Simulation summary

compound & space group & expt. & functional & linear specific heat coefficient γ [mJ/(mol K²)] \\
\hline
WRh & Pmma & - & PBEsol+DMFT & 3.452 \\
nickel(II) sulfide (NiS) & P42/mmc & NiS (nickel arsenide structure, P63/mmc): Sommerfeld coefficient = 7.12 mJ/(mol K²) (metallic phase stabilised by non-stoichiometry) & PBEsol+DMFT & 4.368 \\
MoV2S4Se2 & P-3m1 & - & PBEsol+DMFT & 31.869 \\
CaRhSi & P4/nmm & - & PBEsol+DMFT & 3.417 \\